NaAgCuAuS2 (Cc, No. 9)
functional: r2SCAN
density ρ: 6.21 g/cm3
formation energy ΔEcp relative to the most competing phases: 15 meV per atom
cohesive energy Ec: 3.36 eV/atom

TaC (I4/mmm, No. 139)
functional: r2SCAN
density ρ: 13.94 g/cm3
formation energy ΔEcp relative to the most competing phases: 427 meV per atom
cohesive energy Ec: 8.05 eV/atom
DOS at EF: 0.35 per eV per atom
expt.: TaC (Fm-3m): cohesive energy 391 kcal/mol, or 8.48 eV per atom; TaC (rock-salt (B1), Fm-3m): density 14.53 g/cm³ (X-ray diffraction)

YVO3 (Imma, No. 74)
functional: r²SCAN+U
density ρ: 5.49 g/cm3

ScBi2Se3SCl (Cm)
functional: PBEsol
density ρ: 6.562 g/cm3
mean nearest-neighbor separation: 2.737 Å
cell length a: 12.48 Å
cell length b: 3.917 Å
lattice parameter c: 8.792 Å
∠(a, c) of the conventional cell: 115.4 °

NiCr2ZrO6 (R3, No. 146)
functional: r²SCAN+U
density ρ: 5.51 g/cm3
formation energy ΔEcp relative to the most competing phases: 60 meV per atom

AlTaO4 (C2/m, No. 12)
functional: r²SCAN+rVV10
density ρ: 6.44 g/cm3
formation energy ΔEcp relative to the most competing phases: 28 meV per atom
cohesive energy Ec: 7.15 eV/atom
expt.: AlTaO4 (alumotantite, Pbcn): density 7.47 g/cm³

HfVFeC (I4mm, No. 107)
functional: r2SCAN
density ρ: 9.53 g/cm3
formation energy ΔEcp relative to the most competing phases: 122 meV per atom
cohesive energy Ec: 6.30 eV/atom
DOS at EF: 0.39 per eV per atom

Sc2Ti2O7 (Fd-3m, No. 227)
functional: r2SCAN
density ρ: 4.20 g/cm3
cohesive energy Ec: 6.88 eV/atom

Mn2Si2O7 (C2/m, No. 12)
functional: r²SCAN+U
remark: elastically unstable
density ρ: 3.78 g/cm3

ScGeSb (P4/nmm, No. 129)
functional: r²SCAN+rVV10
density ρ: 6.25 g/cm3
formation energy ΔEcp relative to the most competing phases: 187 meV per atom
cohesive energy Ec: 4.26 eV/atom
DOS at EF: 0.56 per eV per atom

amorphous Si56B27Na17 oxide
functional: r²SCAN+rVV10
remark: a learned potential made the glass
density ρ: 2.094 g/cm3
mean bond length ⟨d⟩: 1.732 Å
formation energy E_f: -2.77 eV/atom

Ta3Nb3Sn2 (R32)
functional: r2SCAN
density ρ: 11.82 g/cm3
formation energy ΔEcp relative to the most competing phases: 7 meV per atom
cohesive energy Ec: 6.36 eV/atom
DOS at EF: 1.44 per eV per atom

MgBeSi2P4 (I-4, No. 82)
functional: r²SCAN+rVV10
density ρ: 2.37 g/cm3
formation energy ΔEcp relative to the most competing phases: 54 meV per atom
cohesive energy Ec: 4.12 eV/atom

a-Ga17.7In13.5Sn7.3O61.5
functional: r²SCAN+rVV10
remark: a learned potential made the glass
density ρ: 6.12 g/cm3

CuTe3 (Im-3m, No. 229)
functional: r²SCAN+rVV10
density ρ: 7.03 g/cm3
formation energy ΔEcp relative to the most competing phases: 163 meV per atom
cohesive energy Ec: 2.78 eV/atom
DOS at EF: 0.57 per eV per atom

Mg5Tc2N8 (Pc)
functional: r2SCAN
density ρ: 3.55 g/cm3
cohesive energy Ec: 4.58 eV/atom